## YScO3(001) covered by TaP(101)
r²SCAN+rVV10 results
shortest film–substrate distance: 2.01 Å
interfacial dipole: 1.41 eV

## AlPtIr4Sc2B2 in P4/mbm
r²SCAN results
density: 13.62 g/cc
cohesion energy: 6.78 eV atom⁻¹
electronic DOS g(EF): 0.197 per eV per atom